r²SCAN+rVV10 predicts that tetragonal Ag2WSe4 (I-42m) has an electron affinity of an isolated layer of 3.99 eV, a monolayer thickness excluding van der Waals radii of 2.98 angstrom, a monolayer strain on release from the crystal of -0.3 %, an interlayer spacing in the crystal of 5.19 angstrom and a minimum interlayer atom–atom distance of 3.74 angstrom.
r²SCAN+rVV10 predicts that monoclinic La2NI2Br (C2/m) has an electron affinity of an isolated layer of 4.18 eV, a monolayer thickness excluding van der Waals radii of 6.64 angstrom, an interlayer spacing in the crystal of 8.39 angstrom and a minimum interlayer atom–atom distance of 3.80 angstrom.